DFT results

According to SOGGA, TiZn5 in P2/m has a unit cell volume (6 atoms) of 84.42 Å³ and a volume per atom of 14.07 Å³. At the SevenNet-l3i5 (machine-learned potential) level, ordered SnTe1.5Se0.5 in R-3m, no. 166 shows a unit cell volume (hexagonal axes) of 1216 Å³ and a number of atoms in the cell of 36. According to r²SCAN, CaO2 in C2/c has a unit cell volume of 151.8 Å³, a number of atoms in the cell of 12 and a volume per atom of 12.65 Å³. At the LDA level, silicon in I-43m, no. 217 shows a unit cell volume of 1007 Å³ and a number of atoms in the cell of 46. According to Tersoff (force field), Ge7Si in P-4m2, no. 115 has a unit cell volume of 178.2 Å³ and a number of formula units Z of 1. At the HSE level, ZrTa2C2 in Immm, no. 71 shows a unit cell volume of 138.4 Å³ and a number of atoms in the cell of 10. At the optB86b-vdW level, LiCAF in P-31c, no. 163 shows a unit cell volume of 210.8 Å³ and a number of atoms in the cell of 18. At the r²SCAN level, V2RuGe in F-43m shows a unit cell volume of 217.3 Å³ and a number of formula units Z of 4. According to AM05, gamma-molybdenum monocarbide in P-6m2, no. 187 has a unit cell volume (2 atoms) of 20.22 Å³. At the GGA-PBEsol level, Ba2CdB2O6 in C2/m shows a unit cell volume (22 atoms) of 294.4 Å³. According to r²SCAN, Ta4WNi15 in I4/m, no. 87 has a unit cell volume of 476.8 Å³, a number of formula units Z of 2 and a volume per atom of 11.92 Å³. According to SOGGA, BaFe2C2 in I4/mmm has a unit cell volume (Z = 2) of 133.3 Å³. According to GGA-PBEsol, CsAgF5 in P21, no. 4 has a unit cell volume (Z = 2) of 269.5 Å³ and a volume per atom of 19.25 Å³. According to r²SCAN, PdAg3 in I4/mmm, no. 139 has a unit cell volume of 132.8 Å³ and a number of formula units Z of 2. At the r²SCAN level, Rb2CaSnTe4 in I-42m, no. 121 shows a unit cell volume of 623.1 Å³, a number of formula units Z of 2 and a volume per atom of 38.94 Å³. According to r²SCAN, HfPdAu2 in Pmmn, no. 59 has a unit cell volume of 137.4 Å³ and a number of formula units Z of 2. According to r²SCAN, Hg6S2SeTe3 in P3m1, no. 156 has a unit cell volume of 374.9 Å³ and a number of atoms in the cell of 12. At the optB88-vdW level, YHfAs in P4/nmm, no. 129 shows a unit cell volume of 132.7 Å³, a number of formula units Z of 2 and a volume per atom of 22.12 Å³. According to r²SCAN, Zr2BeSi in P21/m, no. 11 has a unit cell volume (Z = 2) of 136.3 Å³. According to r²SCAN, Mo4PdAu3C2 in P-3m1, no. 164 has a unit cell volume (Z = 2) of 290.6 Å³ and a volume per atom of 14.53 Å³. At the GGA-PBEsol level, Ge2OF5 in C2/m, no. 12 shows a unit cell volume (Z = 4) of 360.7 Å³. At the GGA-PBEsol level, GaAl3NAs3 in P3m1, no. 156 shows a unit cell volume of 155.5 Å³ and a number of atoms in the cell of 8. At the LDA level, ScAgTe2 in P3m1, no. 156 shows a unit cell volume (Z = 1) of 107.6 Å³. According to r²SCAN, Th4CN3 in I4/mmm has a unit cell volume (16 atoms) of 285.3 Å³. At the r²SCAN level, Sn3Cd3Se5Te in P4mm shows a unit cell volume of 314.6 Å³ and a number of atoms in the cell of 12. According to rev-vdW-DF2, FeSi-type RuGe has a unit cell volume (Z = 4) of 115.4 Å³. At the GGA-PBEsol level, CaPd4Ge2 in P42/mnm, no. 136 shows a unit cell volume of 235.2 Å³ and a number of atoms in the cell of 14. According to GGA-PBEsol, ordered PbS0.5Te0.5 in R-3m, no. 166 has a unit cell volume (hexagonal axes) of 351.8 Å³ and a number of atoms in the cell of 12. At the r²SCAN level, Mg4Ni5Si3 in Amm2, no. 38 shows a unit cell volume (24 atoms) of 314.6 Å³. At the rev-vdW-DF2 level, Zn2SnGeS6 in R3 shows a unit cell volume (hexagonal axes) of 611.4 Å³, a number of atoms in the cell of 30 and a volume per atom of 20.38 Å³. According to r2SCAN+SOC, TaZnGe2 in P4/nmm, no. 129 has a unit cell volume of 128.4 Å³ and a number of formula units Z of 2. According to MACE-MPA-0 (machine-learned potential), CuZnO2 in Pmmn has a unit cell volume of 79.40 Å³, a number of atoms in the cell of 8 and a volume per atom of 9.925 Å³.